First-principles data

At the DFT-r2SCAN level, LiTlNpS3 [Cmcm] shows an energy offset ΔE to the next same-spin valence band of 0.02 eV.

According to r²SCAN+rVV10, Cs3Pu2ZrTe6 [C2/m] has an energy offset ΔE to the next same-spin valence band of 0.30 eV.

At the r²SCAN+U level, hexagonal perovskite rubidium nickel chloride shows an energy offset ΔE to the next same-spin valence band of 0.00 eV.

According to r²SCAN+rVV10, Cs2NiFeS4 [Fddd] has an energy offset ΔE to the next same-spin valence band of 0.00 eV.

According to r²SCAN+U+rVV10, MnBr2Cl2 [C2/c] has an energy offset ΔE to the next same-spin valence band of 0.65 eV.

At the DFT-r2SCAN level, SrAgGe2O6 [C2/c] shows an energy offset ΔE to the next same-spin valence band of 0.00 eV.

According to r²SCAN+rVV10, Rb2LiAmCl6 [Fm-3m] has an energy offset ΔE to the next same-spin valence band of 0.17 eV.

According to r²SCAN+rVV10, RbAgInBr6 [C2] has an energy offset ΔE to the next same-spin valence band of 0.21 eV.